DFT results

According to r2SCAN+rVV10, the ThSe2(001) [Pnma]/RbLaO2(0001) [R-3m] interface has a W_sep of 0.35 J m-2 and a minimum interfacial distance of 3.47 Å. According to HSEsol, double perovskite Cs2AgInF6 (Fm-3m) has a formation enthalpy of -2.50 eV/atom.